Calculations on V3OF11 (P1) with r2SCAN+U+rVV10 yield a calculated density of 3.45 g/cc.

With r2SCAN+rVV10, we obtain for Ba6InN (#12) a 5p orbital population per Ba atom (occupied states) of 6.0, an occupied Ba 5p band centre relative to E_F of -14.34 eV, a 5s orbital population per In atom (occupied states) of 1.7, an occupied In 5s band centre relative to E_F of -4.81 eV, a 5p orbital population per In atom (occupied states) of 3.2 and an occupied In 5p band centre relative to E_F of -0.75 eV.

With r2SCAN+rVV10, we obtain for TiSnS4 (#12) an interband imaginary permittivity ε″ at 3 eV of 4.8 and an interband imaginary permittivity ε″ at 5 eV of 5.9.

Calculations on Ba3Cu2HgO6 (#123) with r2SCAN+U yield a computed band gap of 0.78 eV.

With r2SCAN+rVV10 shifted to the HSE06 gap, we obtain for Rb2KNpCl8 (#10) a computed excess of the optical onset over the energy gap of 0.95 eV, an E_onset (direct absorption, α = 10/μm) of 3.09 eV, an α_direct at λ = 589 nm of 0.37 per μm and an ideal solar conversion efficiency of a 0.5 micron thick PV cell without phonon-assisted absorption of 3.2 %.

With r2SCAN, we obtain for LaIrAuSn2 (P4/nmm) a N(E_F) of 0.49 per eV per atom.

Calculations on BiHf3Si3BO16 (#115) with r2SCAN+rVV10 yield an E_form of -3.00 eV per atom.

With MVS, we obtain for GdVO4 (I41/amd) (-0.8% uniaxial strain along [001]) a maximum site-projected spin moment of 6.744 Bohr magnetons.

Calculations on KRhO2 (#166) with r2SCAN yield an E_form of -1.28 eV per atom.

Calculations on FeCoPd2 (Cm) with r2SCAN yield an E_form of -0.07 eV per atom.

With r2SCAN+rVV10, we obtain for Sr(111) on a C(0001) (graphite type) substrate (remark: this method failed its lab check) a W_sep of 0.92 J/m^2, a min(W_sep, 2γ_metal) of 0.86 J/m^2 and a wetting angle of 0 degrees.

Calculations on KLi2Zr3Rh2Pt2Bi3Te2 (#115) with r2SCAN+rVV10 yield an E_form of -0.83 eV per atom.